Simulation summary

We ran r2SCAN on cubic Pa₃Tl₄SbO₁₂ [Im3̄m] and found that its ΔE_f is -2.53 eV per atom.
When monoclinic BeCaNaCl₅ [C2/c] is calculated with r2SCAN+rVV10, the Cl 3p orbital occupancy per atom is 5.6 and the occupied Cl 3p band centre relative to the VBM is -1.37 eV.
When rhombohedral FeTi₃S₆ [R3̄] is calculated with r2SCAN, the N(E) within ~0.2 eV of E_F is 0.497 states/eV per atom.
When monoclinic HfKS₃ [C2/c] is calculated with r2SCAN+rVV10 shifted to the HSE06 gap, the refractive index n (λ → ∞) is 2.27, the high-frequency relative permittivity is 5.16, the n(589 nm) is 2.43, the birefringence in the long-wavelength limit is 0.175, the birefringence value (Δn) at λ = 589 nm is 0.258 and the photon energy at which the direct absorption coefficient reaches 1 μm⁻¹ is 2.76 eV.
When orthorhombic Pd₅Fe [Cmmm] is calculated with r2SCAN, the shortest Fe–Pd bond length is 2.68 angstrom and the Pd–Pd nearest-neighbor distance is 2.70 angstrom.
We ran r2SCAN on hexagonal Cd₂HgMg₆ [P6̄2m] and found that its hyperbolic window width is 0.00 eV and its average interband contribution to Im(ε) in the 800–2500 nm range is 70.
When N on O's site in Sr2ScGaO5 [Ima2] (site 4b at 0.25 0.66 0.34) is calculated with r2SCAN with HSE06 band edges, the ZPL of the conduction-band-to-defect transition (initial charge state 0) is 2.89 eV, the relaxation energy for electron capture in charge state 0 is 1.02 eV, the average phonon energy ⟨ħω⟩ for electron trapping at a defect of charge 0 is 54 meV, the Huang–Rhys factor S (lower bound, electron capture, q = 0) is 18.7 and the PL band maximum ħω_max for radiative capture of a CBM electron in charge state 0 is 1.87 eV.
When monoclinic Bi₂Sc₃Te [C2/m] is calculated with r2SCAN+rVV10, the interband imaginary permittivity ε″ at 3 eV is 13 and the interband imaginary permittivity ε″ at 5 eV is 7.7.
When monoclinic Zn₅Au [Cm] is calculated with r2SCAN, the plasma energy ħω_p is 7.59 eV, the rms electron group velocity at E_F is 13.3 ×10⁵ m/s, the interconnect figure of merit ρλ is 11.7 ×10⁻¹⁶ Ω m², the lowest Drude plasma frequency is 7.29 eV, the maximum plasma frequency is 7.93 eV and the ρ_0λ along the best axis is 11.3 ×10⁻¹⁶ Ω m².
When triclinic VLa₂LiO₆ [P1̄] is calculated with r2SCAN, the √⟨u²⟩ per Cartesian component for Li at 0 K is 0.081 angstrom, the √⟨u²⟩ per Cartesian component for La at 0 K is 0.033 angstrom, the √⟨u²⟩ per Cartesian component for V at 0 K is 0.039 angstrom and the √⟨u²⟩ per Cartesian component for O at 0 K is 0.060 angstrom.
When rhombohedral YCe₃Li₄Se₈ [R3̄m] is calculated with r2SCAN, the volume per atom is 24.9 Å³/atom.
We ran r2SCAN shifted to the HSE06 gap on monoclinic Bi₄La₂O₉ [C2] and found that its calculated energy difference ΔE (absorption onset minus band gap) is 0.39 eV, its photon energy at which the direct absorption coefficient reaches 10 μm⁻¹ is 3.65 eV, its linear absorption coefficient (direct transitions, 589 nm) is 0.00 per μm and its maximum theoretical PV efficiency for a 0.5-micrometer-thick absorber (direct absorption only) is 6.7 %.
When orthorhombic SnPtTe [Pca2₁] is calculated with r2SCAN + spin-orbit coupling (remark: The undoped crystal's own electrons and holes change the coefficient by 10 μV/K or more up to 10¹⁹ per cm³ at 300 K, up to 10²⁰ at 600 K and up to 10²⁰ at 900 K, and the second set's often at heavier doping and lower temperature too. Those values hang on the gap, and on giving electrons and holes the same relaxation time. r2SCAN usually makes a gap too narrow. HSE06 gives these bands a gap of 0.17 eV), the intrinsic Seebeck coefficient at 300 K is 105 μV/K, the intrinsic Seebeck coefficient at 600 K is 85 μV/K and the intrinsic Seebeck coefficient at 900 K is 47 μV/K.
We ran r2SCAN+rVV10 with HSE06 band edges on Tm_{Bi} in rhombohedral BiTlTe₂ [R3̄m] (optimal growth conditions for forming the defect) and found that its defect formation energy at the valence band maximum (q = 0) is 0.01 eV.
We ran HSE06 on I-42d CdSnP2(100) on P-4m2 AlInAs2(001) [zincblende (100)], fit 3 (remark: not checked against measurements) and found that its barrier height for holes going from CdSnP₂ to AlInAs₂ is -0.18 eV and its barrier height for electrons going from AlInAs₂ to CdSnP₂ is -0.39 eV.
When a film, in (100) orientation, of WTa₄ (roughly 7 Å in thickness, a {210} face of the cubic parent, outermost tantalum substituted with vanadium) is calculated with HSE06, the WF is 4.11 eV.
When orthorhombic Ga₄IrMg [Pmma] is calculated with r2SCAN, the colour parameter L* is 81, the CIE 1976 a* coordinate is -2, the colour coordinate b* is 0.00 and the CIELAB chroma C* is 2.
When cubic La₂CaO₄ [Fd3̄m] is calculated with CAM-B3LYP, the lowest zone-center optical phonon frequency (negative if imaginary) is 52.20 cm-1.
We ran r2SCAN+rVV10 on tetragonal Bi₄TiZr [I422] and found that its rigidity modulus is 39.1 GPa, its modulus of elasticity is 101 GPa, its Poisson coefficient is 0.29, its calculated density is 10.7 g/cm^3, its bulk modulus of elasticity is 82.0 GPa and its A_U is 0.39.
We ran r2SCAN on monoclinic Pt₂RuV₂ [C2/m] and found that its ⟨q_Bader⟩(V) is 1.20 e, its ⟨q_Bader⟩(Ru) is -0.34 e and its ⟨q_Bader⟩(Pt) is -1.03 e.
When tetragonal ZnAuAgSiS₄ [I4̄] (+1% biaxial strain parallel to (001)) is calculated with PET-OMAD-S (machine-learned potential), the strain energy per atom is 0.882 meV per atom and the half-trace of the in-plane stress tensor (compression negative) is 0.695 GPa.
We ran r2SCAN + spin-orbit coupling on CB electrons in orthorhombic ZnCa₂Sb₂ [Cmc2₁] (remark: The undoped crystal's own electrons and holes change the coefficient by 10 μV/K or more up to 10¹⁸ per cm³ at 600 K and up to 10¹⁹ at 900 K, and the second set's often at heavier doping and lower temperature too. Those values hang on the gap, and on giving electrons and holes the same relaxation time. r2SCAN usually makes a gap too narrow. HSE06 gives these bands a gap of 0.49 eV) and found that its S at carrier concentration 1e+18 cm⁻³ and T = 300 K is -390 μV/K, its S at carrier concentration 1e+19 cm⁻³ and T = 300 K is -200 μV/K and its S at carrier concentration 1e+20 cm⁻³ and T = 300 K is -62 μV/K.
We ran r2SCAN with HSE06 band edges on Cl_{O} in tetragonal NbDyO₄ (optimal growth conditions for forming the defect) and found that its defect formation energy at the valence band maximum (q = 0) is 2.40 eV and its defect formation energy at the valence band maximum (q = -1) is 6.81 eV.
When Cs3La2NpTe6 [C2/m] is calculated with r2SCAN+rVV10, the m_e* (DOS) is 0.89 m_0, the effective density of states in the conduction band at 300 K is 2.1e+19 cm⁻³, the energy separation to the next conduction band of the same spin is 0.12 eV, the energy offset to the CBM of the other spin channel is 0.11 eV, the effective mass (holes) is 1.7 m_0 and the m*_DOS,h is 0.95 m_0.
We ran r2SCAN on monoclinic V₄CuO₁₁ [Cm] and found that its electron effective mass is 7.70 m_0.
When Oᵢ in amorphous O-Al-Hf (25 at.% Al and 12.5 at.% Hf, balance O) (arithmetic mean over sites) is calculated with HSE06 (remark: this method missed its lab check; a learned potential made the glass), the -1 → -2 charge transition level above the valence band top, atoms fixed in the relaxed structure of charge state -1 is 3.94 eV and the vertical charge transition level below the CBM, charge -1 to -2 is 1.79 eV.
When face-centered cubic Au(111) on a cubic Ba₂MgWO₆(111) substrate is calculated with r2SCAN+rVV10 (remark: this method failed a lab check: work of separation), the interfacial work of separation is 0.86 J m-2.
When hexagonal AgSrGe [P6̄m2] is calculated with r2SCAN, the unscreened Drude plasma frequency ħω_p is 4.46 eV, the minimum unscreened plasma energy over polarizations is 3.67 eV, the lowest volume plasmon energy E_p is 2.18 eV, the width of the transparent window on the high-energy side of the plasmon is 0.00 eV and the total solar absorptance of an opaque surface is 46 %.
We ran HSE06 on Na3Ag3P2 [R-3m] and found that its calculated electronic band gap is 0.81 eV.
When orthorhombic CaKBr₃ [Pnma] is calculated with r2SCAN+rVV10, the √⟨u²⟩ per Cartesian component for K at 0 K is 0.072 angstrom, the √⟨u²⟩ per Cartesian component for Ca at 0 K is 0.055 angstrom and the √⟨u²⟩ per Cartesian component for Br at 0 K is 0.057 angstrom.
We ran r2SCAN+rVV10 on monoclinic Th₆Si₂PTe₃ [C2/m] and found that its colour parameter L* is 61, its CIE 1976 a* coordinate is 0.00, its colour coordinate b* is -5 and its CIELAB chroma C* is 5.
We ran LDA on Ag4SiGeSe5S [Cm] (remark: doubtful: it includes the strain energy of another functional's geometry) and found that its alloy formation enthalpy from the Cm parent compounds Ag₄SiGeSe₆ and Ag₄SiGeS₆ is 10.04 meV per atom.